crystal & symmetry & case & functional & remark & result & experiment \\
\hline
AcVO3 & Imma & - & r2SCAN+U & - & formation energy per atom -3.3 eV/atom & - \\
NbP(101) (I41md)/CdSe(110) (F-43m) stack & - & - & r2SCAN+rVV10 & this method failed a lab check: work of separation & work per unit area to separate the interface into two free surfaces 1.67 J/m2 & - \\
h-BN & - & - & r2SCAN+rVV10 and r2SCAN & - & wavenumber of the most intense infrared band 1374 1/cm; intensity of the strongest IR band 2375 km/mol; total infrared absorption intensity 2457 km/mol; frequency of the highest polar LO mode 1620 1/cm & BN (zincblende, F-43m): zone-centre LO phonon 162 meV (approximate value, Raman spectroscopy) \\
L12 FePt3 & Pm-3m & - & revPBE & - & spin moment per Fe atom 3.36 Bohr magnetons; spin moment per Pt atom 0.00 Bohr magnetons & ordered moment 3.3 μB (for Fe) \\
RhAl3 (0001) surface & P63/mmc & film thickness 3.9 Å & DFT (PBEsol) & - & near-Fermi-level density of states (DOS, window half-width ≈ 0.2 eV) 1.467 states/eV per atom & - \\
L12 Mn3Ge & Pm-3m & dilute Zr solute & DFT (r2SCAN) & it replaces Mn; with a chemical potential of -0.05 eV for the replaced atom & enthalpy of dissolution of the solute from its elemental form -0.03 eV & - \\
Mo3FePtN & P213 & - & DFT (r2SCAN) & - & main component Vzz of the EFG tensor at Mo 6.52 ×10²¹ V/m²; (Vxx − Vyy)/Vzz at the Mo site 0.27; Mo NQCC (absolute value) 3.47 MHz; highest zero-field quadrupole resonance frequency of the Mo nuclei 1.03 MHz; main component Vzz of the EFG tensor at Fe -1.06 ×10²¹ V/m²; (Vxx − Vyy)/Vzz at the Fe site 0.00 & - \\
ZnO(10-10) covered by WGe2 & - & - & r2SCAN with HSE06 band edges & this method failed its lab check & Schottky barrier to the conduction band -0.04 eV; Schottky barrier to the valence band 2.54 eV & - \\
TiPd8Al2 & C2/m & - & DFT (r2SCAN) & - & worst-axis resistivity scaling figure of merit ρ0 × λ 20.1 ×10⁻¹⁶ Ω m² & - \\
SrCr2O4 & Pmmn & - & r2SCAN+U shifted to the HSE06 gap & - & static refractive index n(0) 1.98; ion-clamped dielectric constant 3.90; n at 589 nm 2.02; birefringence in the long-wavelength limit 0.070; double refraction for 589 nm light 0.080; Abbe no. 34 & - \\
Zn2Ge3O8 & - & (100)-oriented film, roughly 10 angstroms thick, using the ordered phase's crystallographic axes & DFT (PBEsol) & - & theoretical lowest direct bandgap 2.619 eV & - \\
Cd2PtO4 & Cmmm & keeping the Ca2PtO4 lattice & DFT (r2SCAN) & - & Debye temperature from elastic constants 327.4 K & - \\
Pr2Co15Al2 & R-3m & - & DFT (r2SCAN) & - & number of 5d electrons per praseodymium atom in filled states 2.6; EF-referenced center of mass of the occupied Pr 5d partial DOS -2.64 eV; number of 3d electrons per cobalt atom in filled states 7.8; EF-referenced center of mass of the occupied Co 3d partial DOS -2.63 eV; number of 3p electrons per aluminum atom in filled states 2.5; EF-referenced center of mass of the occupied Al 3p partial DOS -4.33 eV & - \\
SrCu2O2 (100) surface & I41/amd & - & HSE06, as a correction to r2SCAN+rVV10 & - & surface HSE06 ionisation potential (IP) for the lowest-energy facet 4.40 eV; surface HSE06 electron affinity 1.28 eV & - \\
CdHg4Se3Te2 (100) surface & Imm2 & film thickness 4.5 Å & PET-OMat-S (machine-learned potential) & - & surface energy γ 0.1 J/m2 & - \\
MgGaAlO4 & Imma & - & DFT (r2SCAN) & - & hole effective mass along the a axis 0.76 m_e; hole effective mass along [001] 3.8 m_e; b-axis hole effective mass 13 m_e & - \\
Cs4B2S5 & Cm & - & r2SCAN+rVV10 & - & electron effective mass mn* (density of states) 0.80 m_e; effective density of states in the conduction band at 300 K 1.8e+19 per cm³; energy difference between the first and second conduction bands 0.99 eV; hole effective mass mp* 3.2 m_e; hole DOS mass mdh 4.6 m_e; effective density of states in the valence band at 300 K 2.5e+20 per cm³ & - \\
YAu2Al3 & C2/m & - & DFT (r2SCAN) & - & number of 4d electrons per yttrium atom in filled states 2.1; EF-referenced center of mass of the occupied Y 4d partial DOS -2.39 eV; number of 5d electrons per gold atom in filled states 9.5; EF-referenced center of mass of the occupied Au 5d partial DOS -5.91 eV; number of 3p electrons per aluminum atom in filled states 2.4; EF-referenced center of mass of the occupied Al 3p partial DOS -3.76 eV & - \\
Fm-3m GeTe(100) on I4/mmm BaO2(001) & - & - & r2SCAN+rVV10 & - & work per unit area to separate the interface into two free surfaces 0.407 J/m2; minimum interfacial distance 2.99 Å; dipole-induced potential shift at the interface 0.382 eV & - \\
cubic Sc2O3 & Ia-3 & - & PBE+D3 & - & B0 174 GPa & bulk modulus 154 GPa \\
YZrCu4Si4 & P4/mmm & - & DFT (r2SCAN) & - & absorption cross section per particle volume (C_abs/V) for a small sphere immersed in water, 400 to 700 nm 15 μm²/μm³; absorption cross section per particle volume (C_abs/V) for a small sphere immersed in water, 700 to 1350 nm 4.6 μm²/μm³ & - \\
La3Cu8Zn & P3m1 & - & DFT (r2SCAN) & - & volume per atom 17 Å³/atom & - \\
SnBr2O3S2 & P3121 & - & DFT (LDA) & - & formation energy per atom -1.0 eV/atom & - \\
Y2N & P-3m1 & - & MS-B86bl & - & theoretical band gap Eg 0.0 eV & - \\
Zn5Ga7 & C2/m & - & DFT (r2SCAN) & - & volume per atom 16 Å³/atom & - \\
LiCl(100) (Fm-3m)/SrZrO3(101) (Pnma) interface & - & - & r2SCAN+rVV10 with HSE06 band edges & - & ΔEv (LiCl relative to SrZrO3) -0.472 eV; ΔEc (LiCl relative to SrZrO3) 2.12 eV & - \\
Tl3Sm2BiSe6 & C2/m & - & hybrid DFT (HSE06) & 4f levels left out & theoretical band gap Eg 1.2 eV & - \\
La2RhPd3Si4 & P-4m2 & - & DFT (r2SCAN) & - & modulus of rigidity 45.5 GPa; Young's modulus E 122 GPa; Poisson ratio (ν) 0.34; ρ 7.44 g/cm3; bulk modulus (K) 131 GPa; universal anisotropy index A^U 2.1 & - \\
3R-MoSe2 & R3m & - & r2SCAN+rVV10 & - & convex hull distance ΔE_hull 0.0 meV atom⁻¹; cohesion energy 4.56 eV/atom; ρ 6.81 g/cm3 & MoSe2 (P63/mmc): cohesive energy 4.55 eV per atom (heats of formation), density 6.9 g/cm³ \\
ZrTiAg & I4mm & uniaxial strain ∥ [100]: +2%, transverse dimensions constant & DFT (PBEsol) & - & lowest zone-centre optic mode frequency (negative when imaginary) 121.2 1/cm & - \\
FeCo2PdN & P4/mmm & - & optB86b-vdW & - & volume per atom 11 Å³/atom & - \\
FrIn4Br5 & C2/m & - & r2SCAN+rVV10 & - & mean Bader basin volume V_Bader of Fr 44.6 Å^3; mean Bader basin volume V_Bader of In 32.3 Å^3; mean Bader basin volume V_Bader of Br 40.4 Å^3 & - \\